optB88-vdW predicts that CuAgIn<sub>2</sub>Te<sub>4</sub> (I-4) (remark: doubtful: it includes the strain energy of another functional's geometry) has a formation energy referenced to the I-42d phases of CuInTe<sub>2</sub> and AgInTe<sub>2</sub> of 2.972 meV per atom.